| crystal | space group | system | functional | remark | result |
|---|---|---|---|---|---|
| thortveitite (Sc2Si2O7) | - | P substitutional on Si | r2SCAN with HSE06 band edges | - | zero-phonon line for hole capture in charge state 0 5.43 eV; reorganization energy for hole capture by the q = 0 defect 0.98 eV; mean phonon energy E_ph for capture of a hole by the 0 charge state 81 meV; lower bound on the Huang–Rhys factor S for hole capture in charge state 0 12.0; classical barrier for nonradiative hole capture in charge state 0 5.06 eV; E_em (radiative h⁺ capture, initial charge 0) 4.45 eV |
| HfZrO4 | No. 2 | O vacancy, 2i site at (0.43, 0.17, 0.34) | r2SCAN with HSE06 band edges | further charges may be stable | zero-phonon line for hole capture in charge state +1 3.48 eV; reorganization energy for hole capture by the q = +1 defect 1.08 eV; mean phonon energy E_ph for capture of a hole by the +1 charge state 51 meV; lower bound on the Huang–Rhys factor S for hole capture in charge state +1 21.0; classical barrier for nonradiative hole capture in charge state +1 1.32 eV; E_em (radiative h⁺ capture, initial charge +1) 2.39 eV |
| majindeite (Mg2Mo3O8) | - | Cl substitutional on O, Wyckoff position 2a (0, 0, 0.05) | r2SCAN with HSE06 band edges | - | zero-phonon line for hole capture in charge state 0 2.03 eV; reorganization energy for hole capture by the q = 0 defect 0.51 eV; mean phonon energy E_ph for capture of a hole by the 0 charge state 75 meV; lower bound on the Huang–Rhys factor S for hole capture in charge state 0 6.8; classical barrier for nonradiative hole capture in charge state 0 1.14 eV; E_em (radiative h⁺ capture, initial charge 0) 1.52 eV |
| high-temperature clinoenstatite (MgSiO3) | - | Si-on-Mg antisite, atomic position 4e: 0, 0.1, 0.25 | r2SCAN with HSE06 band edges | further charges may be stable | zero-phonon line for hole capture in charge state +1 4.52 eV; reorganization energy for hole capture by the q = +1 defect 2.42 eV; mean phonon energy E_ph for capture of a hole by the +1 charge state 60 meV; lower bound on the Huang–Rhys factor S for hole capture in charge state +1 40.7; classical barrier for nonradiative hole capture in charge state +1 0.45 eV; E_em (radiative h⁺ capture, initial charge +1) 2.09 eV |
| sillenite Bi12GeO20 | - | vanadium substitutional on Ge | r2SCAN with HSE06 band edges | further charges may be stable | zero-phonon line for hole capture in charge state 0 3.03 eV; reorganization energy for hole capture by the q = 0 defect 0.80 eV; mean phonon energy E_ph for capture of a hole by the 0 charge state 75 meV; lower bound on the Huang–Rhys factor S for hole capture in charge state 0 10.7; classical barrier for nonradiative hole capture in charge state 0 1.55 eV; E_em (radiative h⁺ capture, initial charge 0) 2.23 eV |
| tetragonal K2UO4 | No. 139 | Co substitutional on U | r2SCAN with HSE06 band edges | - | zero-phonon line for electron capture in charge state -1 2.35 eV; relaxation energy for electron capture in charge state -1 0.90 eV; average phonon energy for electron capture in charge state -1 68 meV; luminescence peak if a centre of charge -1 captures an electron radiatively 1.45 eV; full width at half maximum of the emission band at 300 K for electron capture at charge -1 0.63 eV |
| Ba2InGaO5 | Imma | Mg on Ga's site | r2SCAN with HSE06 band edges | further charges may be stable | zero-phonon line for electron capture in charge state 0 2.56 eV; relaxation energy for electron capture in charge state 0 0.97 eV; average phonon energy for electron capture in charge state 0 45 meV; S (Huang–Rhys, lower bound) for e⁻ capture at q = 0 21.6; classical barrier for electron capture by multiphonon emission at a center of charge 0 0.64 eV; luminescence peak if a centre of charge 0 captures an electron radiatively 1.59 eV |
| MgAl2O4 | Cmcm | Be on Al's site | r2SCAN with HSE06 band edges | further charges may be stable | zero-phonon line for electron capture in charge state 0 5.24 eV; relaxation energy for electron capture in charge state 0 1.50 eV; average phonon energy for electron capture in charge state 0 80 meV; S (Huang–Rhys, lower bound) for e⁻ capture at q = 0 18.7; classical barrier for electron capture by multiphonon emission at a center of charge 0 2.33 eV; luminescence peak if a centre of charge 0 captures an electron radiatively 3.74 eV |
| monoclinic Li5ReO6 | No. 12 | Li vacancy, 4h site at (0, 0.17, 0.5) | r2SCAN with HSE06 band edges | - | zero-phonon line for electron capture in charge state 0 2.16 eV; relaxation energy for electron capture in charge state 0 1.31 eV; average phonon energy for electron capture in charge state 0 57 meV; S (Huang–Rhys, lower bound) for e⁻ capture at q = 0 23.1; classical barrier for electron capture by multiphonon emission at a center of charge 0 0.14 eV; luminescence peak if a centre of charge 0 captures an electron radiatively 0.86 eV |
| sanbornite (BaSi2O5) | - | interstitial O | r2SCAN with HSE06 band edges | - | zero-phonon line for hole capture in charge state -2 3.36 eV; reorganization energy for hole capture by the q = -2 defect 1.64 eV; E_em (radiative h⁺ capture, initial charge -2) 1.72 eV; PL FWHM (300 K, hole capture, initial charge -2) 0.76 eV |
| monoclinic Li2In2SiSe6 | No. 9 | Mg substitutional on In, Wyckoff position 4a (0.02, 0.4, 0.31) | r2SCAN+rVV10 with HSE06 band edges | - | zero-phonon line for electron capture in charge state 0 1.84 eV; relaxation energy for electron capture in charge state 0 0.74 eV; average phonon energy for electron capture in charge state 0 26 meV; S (Huang–Rhys, lower bound) for e⁻ capture at q = 0 28.4; classical barrier for electron capture by multiphonon emission at a center of charge 0 0.40 eV; luminescence peak if a centre of charge 0 captures an electron radiatively 1.10 eV |
| cubic Mg3HgTe4 | No. 215 | Ni substitutional on Mg | r2SCAN+rVV10 with HSE06 band edges | - | zero-phonon line for hole capture in charge state -1 1.55 eV; reorganization energy for hole capture by the q = -1 defect 0.22 eV; mean phonon energy E_ph for capture of a hole by the -1 charge state 18 meV; lower bound on the Huang–Rhys factor S for hole capture in charge state -1 12.3; classical barrier for nonradiative hole capture in charge state -1 2.02 eV; E_em (radiative h⁺ capture, initial charge -1) 1.33 eV |